Computed values

Ni₃Cu₃Zn₂ [Pmmm, orthorhombic]; r2SCAN; Bader partial charge averaged over Ni sites -0.15 e; Bader partial charge averaged over Cu sites -0.04 e; Bader partial charge averaged over Zn sites 0.29 e
CaTaIr₂ [P4/mmm, tetragonal]; r2SCAN; Bader partial charge averaged over Ca sites 1.32 e; Bader partial charge averaged over Ta sites 1.70 e; Bader partial charge averaged over Ir sites -1.51 e
Ca₃Pa₂MgP₆ [C2/m, monoclinic]; r2SCAN; Bader partial charge averaged over Ca sites 1.45 e; Bader partial charge averaged over Pa sites 2.03 e; Bader partial charge averaged over Mg sites 1.67 e; Bader partial charge averaged over P sites -1.68 e
Sr₂MnCrO₆ [P4/mmm, tetragonal]; r²SCAN+U; Bader partial charge averaged over Sr sites 1.62 e; Bader partial charge averaged over Mn sites 2.02 e; Bader partial charge averaged over Cr sites 2.05 e; Bader partial charge averaged over O sites -1.22 e
Ba₂Ag₂Zn₃ [C2/m, monoclinic]; r2SCAN; Bader partial charge averaged over Ba sites 1.21 e; Bader partial charge averaged over Ag sites -0.72 e; Bader partial charge averaged over Zn sites -0.32 e
HfZr₄C₄ [I4/m, tetragonal]; r2SCAN; Bader partial charge averaged over Hf sites 1.33 e; Bader partial charge averaged over Zr sites 1.81 e; Bader partial charge averaged over C sites -2.14 e
BaSrCu₂O₄ [P4/mmm, tetragonal]; r²SCAN+U; Bader partial charge averaged over Ba sites 1.53 e; Bader partial charge averaged over Sr sites 1.58 e; Bader partial charge averaged over Cu sites 0.99 e; Bader partial charge averaged over O sites -1.27 e
TiIn₂ [Cmmm, orthorhombic]; r2SCAN; Bader partial charge averaged over Ti sites 0.99 e; Bader partial charge averaged over In sites -0.49 e
LiH₂Cl [Amm2, orthorhombic]; r²SCAN+rVV10; Bader partial charge averaged over Li sites 0.90 e; Bader partial charge averaged over H sites -0.01 e; Bader partial charge averaged over Cl sites -0.89 e
Ca2PdPt3Sb4 [P-4m2]; r2SCAN; Bader partial charge averaged over Ca sites 1.48 e; Bader partial charge averaged over Pd sites -0.56 e; Bader partial charge averaged over Pt sites -1.16 e; Bader partial charge averaged over Sb sites 0.27 e
NaCuZnF₆ [P3̄1c, trigonal]; r2SCAN; Bader partial charge averaged over Na sites 0.92 e; Bader partial charge averaged over Cu sites 1.75 e; Bader partial charge averaged over Zn sites 1.52 e; Bader partial charge averaged over F sites -0.70 e
BaCeSe₄ [C2/m, monoclinic]; r²SCAN+rVV10; Bader partial charge averaged over Ba sites 1.44 e; Bader partial charge averaged over Ce sites 1.83 e; Bader partial charge averaged over Se sites -0.82 e
TiNbAlC [P3̄m1, trigonal]; r2SCAN; Bader partial charge averaged over Ti sites 1.45 e; Bader partial charge averaged over Nb sites 1.02 e; Bader partial charge averaged over Al sites -0.52 e; Bader partial charge averaged over C sites -1.95 e
Ba₂MgRh₂ [Immm, orthorhombic]; r2SCAN; Bader partial charge averaged over Ba sites 1.03 e; Bader partial charge averaged over Mg sites 1.32 e; Bader partial charge averaged over Rh sites -1.69 e
Mg₂TaNb₂O₈ [P1̄, triclinic]; r2SCAN; Bader partial charge averaged over Mg sites 1.75 e; Bader partial charge averaged over Ta sites 2.88 e; Bader partial charge averaged over Nb sites 2.29 e; Bader partial charge averaged over O sites -1.37 e
LaYMn₄Ge₄ [P4/mmm, tetragonal]; r2SCAN; Bader partial charge averaged over La sites 1.49 e; Bader partial charge averaged over Y sites 1.71 e; Bader partial charge averaged over Mn sites 0.41 e; Bader partial charge averaged over Ge sites -1.21 e
Ca₅Mg₃ [Cmmm, orthorhombic]; r2SCAN; Bader partial charge averaged over Ca sites 1.10 e; Bader partial charge averaged over Mg sites -1.83 e
fcc plutonium(II) hydride; r2SCAN; Bader partial charge averaged over Pu sites 1.42 e; Bader partial charge averaged over H sites -0.71 e
Rb₃PtO₂ [Pnnm, orthorhombic]; r²SCAN+rVV10; Bader partial charge averaged over Rb sites 0.79 e; Bader partial charge averaged over Pt sites -0.02 e; Bader partial charge averaged over O sites -1.18 e
LaScTeO₆ [P3̄1c, trigonal]; r2SCAN; Bader partial charge averaged over La sites 2.31 e; Bader partial charge averaged over Sc sites 2.12 e; Bader partial charge averaged over Te sites 3.44 e; Bader partial charge averaged over O sites -1.31 e
Ba₅As₉ [Fdd2, orthorhombic]; r²SCAN+rVV10; Bader partial charge averaged over Ba sites 1.33 e; Bader partial charge averaged over As sites -0.74 e
Cu₂CdI₂Br₂ [P2, monoclinic]; r²SCAN+rVV10; Bader partial charge averaged over Cu sites 0.45 e; Bader partial charge averaged over Cd sites 0.90 e; Bader partial charge averaged over I sites -0.37 e; Bader partial charge averaged over Br sites -0.54 e
Sr₂Pt₄Zn₃Ga [P4̄m2, tetragonal]; r2SCAN; Bader partial charge averaged over Sr sites 1.44 e; Bader partial charge averaged over Pt sites -1.12 e; Bader partial charge averaged over Zn sites 0.36 e; Bader partial charge averaged over Ga sites 0.51 e
RbErZnS3 [Cmcm]; r²SCAN+rVV10; Bader partial charge averaged over Rb sites 0.83 e; Bader partial charge averaged over Er sites 1.97 e; Bader partial charge averaged over Zn sites 0.85 e; Bader partial charge averaged over S sites -1.22 e
TaRuAs [F4̄3m, cubic]; r2SCAN; Bader partial charge averaged over Ta sites 1.44 e; Bader partial charge averaged over Ru sites -0.89 e; Bader partial charge averaged over As sites -0.55 e
CaRhPdGe₂ [I4̄m2, tetragonal]; r2SCAN; Bader partial charge averaged over Ca sites 1.44 e; Bader partial charge averaged over Rh sites -0.61 e; Bader partial charge averaged over Pd sites -0.57 e; Bader partial charge averaged over Ge sites -0.13 e
CsScAmSe₅ [Cmcm, orthorhombic]; r²SCAN+rVV10; Bader partial charge averaged over Cs sites 0.80 e; Bader partial charge averaged over Sc sites 1.80 e; Bader partial charge averaged over Am sites 1.66 e; Bader partial charge averaged over Se sites -0.85 e
Sn₃Te₂Se [C2/c, monoclinic]; r²SCAN+rVV10; Bader partial charge averaged over Sn sites 0.76 e; Bader partial charge averaged over Te sites -0.69 e; Bader partial charge averaged over Se sites -0.89 e
ErMo₂SbO₉ [C2/c, monoclinic]; r2SCAN; Bader partial charge averaged over Er sites 2.34 e; Bader partial charge averaged over Mo sites 2.75 e; Bader partial charge averaged over Sb sites 2.02 e; Bader partial charge averaged over O sites -1.10 e
Gd₂SnH₂ [I4/mmm, tetragonal]; r2SCAN; Bader partial charge averaged over Gd sites 1.48 e; Bader partial charge averaged over Sn sites -1.51 e; Bader partial charge averaged over H sites -0.72 e
La6RhIrIn2 [R-3]; r2SCAN; Bader partial charge averaged over La sites 1.25 e; Bader partial charge averaged over Rh sites -1.73 e; Bader partial charge averaged over Ir sites -1.97 e; Bader partial charge averaged over In sites -1.89 e
CaLaAg₄ [F4̄3m, cubic]; r2SCAN; Bader partial charge averaged over Ca sites 1.35 e; Bader partial charge averaged over La sites 1.31 e; Bader partial charge averaged over Ag sites -0.66 e